crystal & symmetry & theory & result \\
\hline
Sr$_3$GeN$_3$ & R$\bar{3}$, no. 148 & r2SCAN & unit-cell volume (hexagonal axes, Z = 6) 795.1 Å³ \\
intermetallic FeBe$_3$ & Pm$\bar{3}$m, no. 221 & PBE & unit-cell volume 34.16 Å³; number of formula units Z 1 \\
intermetallic SrLaZnIn & F$\bar{4}$3m, no. 216 & AM05 & unit-cell volume (Z = 4) 467.6 Å³ \\
VSiF$_7$ & P$\bar{3}$, no. 147 & r2SCAN+U+rVV10 & unit-cell volume (18 atoms) 263.7 Å³ \\
wurtzite InAs & P63mc & vdW-DF2 & unit-cell volume 129.9 Å³; number of formula units Z 2 \\
rock-salt SnSb & Fm-3m & BEEF-vdW & unit-cell volume 244.0 Å³; number of formula units Z 4; volume per atom 30.50 Å³ \\
BAlAs$_2$ & P3m1, no. 156 & PET-OMat-S (machine-learned potential) & unit-cell volume 74.83 Å³; number of formula units Z 1; volume per atom 18.71 Å³ \\
intermetallic Pd$_5$Pb$_3$ & Cmcm, no. 63 & r2SCAN & unit-cell volume (Z = 4) 612.2 Å³; volume per atom 19.13 Å³ \\
intermetallic Ti$_3$In & P4/mmm, no. 123 & PBEsol & unit-cell volume (4 atoms) 70.41 Å³; volume per atom 17.60 Å³ \\
intermetallic VMo & Pm$\bar{3}$m, no. 221 & r2SCAN & unit-cell volume (Z = 1) 28.56 Å³ \\
Mg$_2$STe & Cm, no. 8 & HSE06 & unit-cell volume 222.0 Å³; number of formula units Z 2 \\
Sr3Y2Si3 & Pbam & r2SCAN & unit-cell volume 489.1 Å³; number of atoms in the cell 16 \\
intermetallic La$_2$Ni$_2$Cu & Immm, no. 71 & r2SCAN+rVV10 & unit-cell volume 192.4 Å³; number of atoms in the cell 10 \\
Y3ScO6 & R-3 & PBEsol & unit-cell volume (hexagonal axes, 60 atoms) 831.5 Å³ \\
cesium magnesium silver sulfide CsMgAgS$_2$ & Cmme, no. 67 & PBEsol & unit-cell volume (20 atoms) 529.0 Å³ \\
HfPtNiZn & Imm2 & HSE06 & unit-cell volume 121.6 Å³; number of atoms in the cell 8; volume per atom 15.20 Å³ \\